AuScO3 in Cmmm, no. 65
functional: r2SCAN
frequency ω of the strongest infrared-active mode: 411 cm-1
absolute infrared intensity of the most intense band: 1350 km/mol
total infrared intensity: 4642 km/mol
wavenumber of the highest-lying longitudinal polar phonon: 725 cm-1